We ran DFT-r2SCAN on Sc<sub>3</sub>PTe<sub>2</sub> (space group No. 139) (on the lattice of In3PTe2) (remark: doubtful: it relaxed to a cell whose proportions differ from the given one's by over 8%) and found that its lowest optical phonon at the zone centre (negative if imaginary) is 45.29 cm⁻¹.